Crystal; Space group; Theory; Remark; Result
Fe7(AsO4)6; P-1; r2SCAN+U; -; "ΔE_hull 0.0 meV/atom; ρ 4.48 g/cm3"
Sn2OClF; Cmme; r²SCAN; -; "ΔE_hull 39 meV/atom; E_coh 3.91 eV per atom; ρ 5.25 g/cm3; energy of formation including the spin-orbit interaction -1.590 eV per atom"
TmSI; Pmmn; r2SCAN+rVV10; 4f levels left out; "ΔE_hull 0.0 meV/atom; ρ 5.56 g/cm3; energy of formation including the spin-orbit interaction -2.058 eV per atom"
thallium lanthanum yttrium selenide Tl3LaY2Se6; C2/m; r2SCAN+rVV10; -; "ΔE_hull 5 meV/atom; E_coh 4.63 eV per atom; ρ 6.56 g/cm3; energy of formation including the spin-orbit interaction -1.578 eV per atom"
potassium thallium uranium chloride KTl2UCl8; P2/m; r2SCAN+rVV10; -; "ΔE_hull 65 meV/atom; E_coh 3.60 eV per atom; ρ 4.11 g/cm3; energy of formation including the spin-orbit interaction -1.738 eV per atom"
francium magnesium hydride Fr2MgH4; I4/mmm; r²SCAN; -; "ΔE_hull 15 meV/atom; ρ 5.46 g/cm3; energy of formation including the spin-orbit interaction -0.276 eV per atom"
barium lead iodide BaPb3I8; R-3m; r2SCAN+rVV10; -; "ΔE_hull 42 meV/atom; E_coh 2.96 eV per atom; ρ 5.52 g/cm3; energy of formation including the spin-orbit interaction -0.960 eV per atom"
thallium cerium yttrium sulfide Tl2CeYS4; P2/m; r2SCAN+rVV10; -; "ΔE_hull 6 meV/atom; E_coh 4.91 eV per atom; ρ 5.90 g/cm3; energy of formation including the spin-orbit interaction -1.660 eV per atom"
Sm5As2O10Cl; C2/m; r²SCAN; 4f levels left out; "ΔE_hull 0.0 meV/atom; ρ 6.60 g/cm3"
LaSbS3; P21/c; r2SCAN+rVV10; -; "ΔE_hull 36 meV/atom; E_coh 4.64 eV per atom; ρ 4.61 g/cm3; energy of formation including the spin-orbit interaction -1.389 eV per atom"
SrBiBSe4; C2/m; r2SCAN+rVV10; -; "ΔE_hull 61 meV/atom; E_coh 3.94 eV per atom; ρ 5.57 g/cm3; energy of formation including the spin-orbit interaction -0.825 eV per atom"
Cs3PdF5; P4/mbm; r²SCAN; -; "ΔE_hull 0.0 meV/atom; E_coh 3.66 eV per atom; ρ 4.83 g/cm3"